First-principles data

r²SCAN+U+rVV10 shifted to the HSE06 gap predicts that Cr3TeI6Cl (P3m1) has a computed E_onset − Eg of 0.21 eV, a direct optical absorption onset E_onset at 10 μm⁻¹ of 2.03 eV, a direct absorption coefficient at 589 nm of 16 per μm and an ideal PCE at 0.5 μm absorber thickness (direct transitions only) of 22.4 %.
r²SCAN+rVV10 shifted to the HSE06 gap predicts that rhombohedral HoDy3Li4Te8 (R-3m, rhombohedral) (remark: 4f levels left out) has a computed E_onset − Eg of 1.26 eV, a direct optical absorption onset E_onset at 10 μm⁻¹ of 2.87 eV, a direct absorption coefficient at 589 nm of 0.00 per μm and an ideal PCE at 0.5 μm absorber thickness (direct transitions only) of 3.6 %.
r²SCAN+rVV10 shifted to the HSE06 gap predicts that tetragonal AlLiPo2 (I-42d, tetragonal) has a computed E_onset − Eg of 0.18 eV, a direct optical absorption onset E_onset at 10 μm⁻¹ of 2.89 eV, a direct absorption coefficient at 589 nm of 0.51 per μm and an ideal PCE at 0.5 μm absorber thickness (direct transitions only) of 17.9 %.
r²SCAN shifted to the HSE06 gap gives K2Ag4Se3 (C2/m) a computed E_onset − Eg of 0.02 eV, a direct optical absorption onset E_onset at 10 μm⁻¹ of 1.92 eV, a direct absorption coefficient at 589 nm of 11 per μm and an ideal PCE at 0.5 μm absorber thickness (direct transitions only) of 19.3 %.
r²SCAN shifted to the HSE06 gap gives GaAsO4 (I41md) a computed E_onset − Eg of 0.59 eV, a direct optical absorption onset E_onset at 10 μm⁻¹ of 4.56 eV, a direct absorption coefficient at 589 nm of 0.00 per μm and an ideal PCE at 0.5 μm absorber thickness (direct transitions only) of 4.5 %.
r²SCAN+rVV10 shifted to the HSE06 gap predicts that Rb2Hg2CrBr4 (I4/mmm) has a computed E_onset − Eg of 0.16 eV, a direct optical absorption onset E_onset at 10 μm⁻¹ of 2.14 eV and an ideal PCE at 0.5 μm absorber thickness (direct transitions only) of 18.7 %.
r²SCAN shifted to the HSE06 gap predicts that orthorhombic LaNa2SbS4 (Imma, orthorhombic) has a computed E_onset − Eg of 0.55 eV, a direct optical absorption onset E_onset at 10 μm⁻¹ of 2.83 eV, a direct absorption coefficient at 589 nm of 0.00 per μm and an ideal PCE at 0.5 μm absorber thickness (direct transitions only) of 7.2 %.
r²SCAN+rVV10 shifted to the HSE06 gap predicts that SmYGeBr2 (P3m1) (remark: 4f levels left out) has a computed E_onset − Eg of 0.42 eV, a direct optical absorption onset E_onset at 10 μm⁻¹ of 0.93 eV, a direct absorption coefficient at 589 nm of 31 per μm and an ideal PCE at 0.5 μm absorber thickness (direct transitions only) of 9.2 %.
r²SCAN shifted to the HSE06 gap + spin-orbit coupling predicts that tetragonal BiCdSrF (P4/nmm, tetragonal) has a computed E_onset − Eg of 0.15 eV, a direct optical absorption onset E_onset at 10 μm⁻¹ of 1.77 eV, a direct absorption coefficient at 589 nm of 22 per μm and an ideal PCE at 0.5 μm absorber thickness (direct transitions only) of 11.8 %.
r²SCAN+rVV10 shifted to the HSE06 gap gives monoclinic Mg2Fr2Te3 (C2/m, monoclinic) a computed E_onset − Eg of 0.73 eV, a direct optical absorption onset E_onset at 10 μm⁻¹ of 3.60 eV, a direct absorption coefficient at 589 nm of 0.00 per μm and an ideal PCE at 0.5 μm absorber thickness (direct transitions only) of 7.0 %.
r²SCAN shifted to the HSE06 gap predicts that AgCuPdF6 (P42nm) has a computed E_onset − Eg of 0.32 eV, a direct optical absorption onset E_onset at 10 μm⁻¹ of 0.49 eV, a direct absorption coefficient at 589 nm of 27 per μm and an ideal PCE at 0.5 μm absorber thickness (direct transitions only) of 0.5 %.
r²SCAN shifted to the HSE06 gap gives rhombohedral CaB9N (R-3m, rhombohedral) a computed E_onset − Eg of 0.59 eV, a direct optical absorption onset E_onset at 10 μm⁻¹ of 3.47 eV, a direct absorption coefficient at 589 nm of 1.0 per μm and an ideal PCE at 0.5 μm absorber thickness (direct transitions only) of 21.2 %.
r²SCAN shifted to the HSE06 gap gives 9R-RuBaO3 a computed E_onset − Eg of 0.13 eV, a direct optical absorption onset E_onset at 10 μm⁻¹ of 1.54 eV and an ideal PCE at 0.5 μm absorber thickness (direct transitions only) of 28.2 %.
r²SCAN+rVV10 shifted to the HSE06 gap predicts that rhombohedral Cd4KSbP2 (R-3m, rhombohedral) has a computed E_onset − Eg of 0.96 eV, a direct optical absorption onset E_onset at 10 μm⁻¹ of 1.71 eV, a direct absorption coefficient at 589 nm of 36 per μm and an ideal PCE at 0.5 μm absorber thickness (direct transitions only) of 6.9 %.
r²SCAN+rVV10 shifted to the HSE06 gap predicts that triclinic C28H20Cl6N4 (P-1, triclinic) has a computed E_onset − Eg of 0.01 eV, a direct optical absorption onset E_onset at 10 μm⁻¹ of 2.31 eV, a direct absorption coefficient at 589 nm of 0.00 per μm and an ideal PCE at 0.5 μm absorber thickness (direct transitions only) of 16.2 %.
r²SCAN shifted to the HSE06 gap gives CuIrS2 (P21/m) a computed E_onset − Eg of 0.23 eV, a direct optical absorption onset E_onset at 10 μm⁻¹ of 2.35 eV, a direct absorption coefficient at 589 nm of 0.00 per μm and an ideal PCE at 0.5 μm absorber thickness (direct transitions only) of 16.7 %.